* SnCuCoSc (F-43m, No. 216): r²SCAN unit-cell parameter a 6.261 angstrom, calculated density 7.744 g/cm^3, average nearest-neighbour interatomic distance 2.711 angstrom